Simulation summary

| Formula | Symmetry | Theory | Remark | Total magnetic moment [μB per formula unit] |
|---|---|---|---|---|
| tetragonal KRbNaHoF6 | P4/nmm, no. 129 | PBEsol+SOC | another spin order may be lower | 3.88 |
| Heusler ZrCo2Sn | Fm-3m | LDA | - | 1.77 |
| tetragonal Sc4Co3Au | P4/mmm, no. 123 | r2SCAN | - | 0.00 |
| CoAlGe | P4/nmm | r2SCAN | other calculations of this phase find no net moment | 0.54 |
| orthorhombic LuSe2 | Immm, no. 71 | vdW-DF-cx | - | 0.00 |
| Sc5GeS5 | C2/m | r2SCAN+rVV10 | - | 0.00 |
| tetragonal Os2Pd2Be3 | I4/mmm, no. 139 | r2SCAN | - | 0.00 |
| trigonal TiInSnB | P-3m1, no. 164 | r2SCAN | - | 0.00 |
| triclinic CsOsH2Br8 | P-1, no. 2 | r2SCAN+rVV10 | - | 0.00 |
| W3TeSe5 | P-62m | r2SCAN+rVV10 | - | 0.00 |
| L-antimony(III) oxyfluoride | - | rev-vdW-DF2 | - | 0.00 |
| hexagonal RhCu2 | P-62m, no. 189 | PBEsol | - | 0.05 |
| TlScThF8 | Amm2 | r2SCAN+rVV10 | - | 0.00 |
| orthorhombic La4GaC | Cmc21, no. 36 | r2SCAN | - | 0.22 |
| LiCaSb | Pnma | r2SCAN | - | 0.00 |
| NiNb2N4 | Immm | r2SCAN | - | 0.00 |
| rhombohedral CdMoF6 | R-3, no. 148 | r2SCAN | - | 2.0 |
| orthorhombic RuMn | Cmmm, no. 65 | PBE | not the ground state; doubtful | 3.11 |
| Hf2Pd4Pt9 | I4/m | r2SCAN | - | 0.00 |
| monoclinic Sc6Se5 | C2/m, no. 12 | r2SCAN | - | 0.00 |
| orthorhombic Ti2NbVO8 | Pmmm, no. 47 | PBE | another spin order may be lower | 1.64 |
| tetragonal KCo2Se2 | I4/mmm, no. 139 | r2SCAN | the magnetic order is undecided | 0.00 |
| orthorhombic MnCoPd3Fe3 | Pmm2, no. 25 | PBEsol | another spin order may be lower | 15.15 |
| cubic HfZr3O | Pm-3m, no. 221 | PBEsol | - | 0.00 |
| monoclinic Mg2Cd3S5 | C2/m, no. 12 | r2SCAN+rVV10 | - | 0.00 |
| tetragonal FePt4Pd4 | I4/mmm, no. 139 | r2SCAN | - | 5.84 |
| Ba2TaVO6 | I4/mmm | r2SCAN+U | - | 0.00 |
| trigonal Sr5V3Mn2O15 | P-3m1, no. 164 | r2SCAN | another spin order may be lower | 9.0 |
| cubic Cs3SbO3 | P213, no. 198 | r2SCAN+rVV10 | - | 0.00 |
| Y2Os3BeSi4 | P-4m2 | r2SCAN | - | 0.00 |
| cubic iron(II) oxide | Fm-3m, no. 225 | rVV10 | in its own antiferromagnetic order | 0.00 |
| TiW2O8 | Cm | r2SCAN+U | - | 0.00 |